Simulation summary

According to r2SCAN, Hf₂Re₃W (No. 40) has a unit-cell volume of 416.9 Å³ and a number of atoms in the cell of 24.

At the r2SCAN level, CrSbSnV (No. 156) shows a volume of the conventional unit cell of 85.32 Å³ and a number of formula units Z of 1.

According to r2SCAN, CoHfMgPt (No. 216) has a cell volume V of 255.5 Å³ and a number of atoms in the cell of 16.

According to HSEsol, Al₂Au₃PdZr₂ (No. 156) has a unit-cell volume (Z = 1) of 141.1 Å³ and a volume per atom of 17.64 Å³.

According to r²SCAN+U, CrF₆Pb₂ (No. 2) has a unit cell volume (Z = 1) of 131.0 Å³.

At the BEEF-vdW level, AlCa₃In₂ (No. 123) shows a volume of the unit cell of 169.9 Å³ and a number of atoms in the cell of 6.

According to PBEsol, CsNaTe (No. 216) has a cell volume V (12 atoms) of 553.4 Å³.

According to r²SCAN+rVV10, O₂Sb₂Se₃Sr₂ (No. 15) has a volume of the conventional unit cell (36 atoms) of 855.0 Å³.

According to r²SCANh, ThNiSn (F-43m) has a cell volume (12 atoms) of 280.9 Å³.

According to OFR2, C₃MoZr₂ (No. 156) has a volume of the conventional unit cell (6 atoms) of 89.79 Å³.

At the SG4 level, Zr3B4 (Immm) shows a unit-cell volume of 165.7 Å³ and a number of formula units Z of 2.

At the PET-OMAD-S (machine-learned potential) level, AlIn₂P₃ (No. 164) shows a cell volume V (6 atoms) of 112.9 Å³.

According to r²SCAN+rVV10, Ti10CuGa2Sb5 (Cm) has a conventional cell volume of 619.2 Å³ and a number of formula units Z of 2.

According to r²SCAN+rVV10, Cs₆HoS₄ (No. 186) has a volume of the conventional unit cell (22 atoms) of 892.8 Å³.

According to r2SCAN, Hf₁₈Si₁₇Ti₁₉ (No. 160) has a volume of the conventional unit cell (hexagonal axes) of 2793 Å³ and a number of atoms in the cell of 162.

At the PBE level, C₃Hf₂Ti (No. 164) shows a unit cell volume of 69.77 Å³, a number of formula units Z of 1 and a volume per atom of 11.63 Å³.

According to HSE06, Hf₂O₇Sc₂ (No. 12) has a cell volume of 320.0 Å³, a number of atoms in the cell of 22 and a volume per atom of 14.54 Å³.

According to PBEsol, Se₆Sn₅ (No. 12) has a unit cell volume (22 atoms) of 589.0 Å³ and a volume per atom of 26.77 Å³.

According to vdW-DF-cx, P₂Pd₃S₈ (No. 164) has a volume of the conventional unit cell of 292.4 Å³ and a number of formula units Z of 1.

According to HSE06, Be₄CdS₂Se₃ (No. 44) has a cell volume V (Z = 2) of 357.5 Å³.

At the r2SCAN level, fluorite-type CoSi₂ shows a volume of the unit cell of 150.1 Å³ and a number of atoms in the cell of 12.

At the r²SCAN+rVV10 level, As₂Ba₃Sb₄Sr₃ (No. 189) shows a volume of the unit cell (12 atoms) of 449.4 Å³ and a volume per atom of 37.45 Å³.

According to r2SCAN, NNbO (No. 109) has a unit cell volume (Z = 4) of 157.9 Å³.

According to AM05, Ag3PSe4 (P-43m) has a unit cell volume (Z = 1) of 202.4 Å³.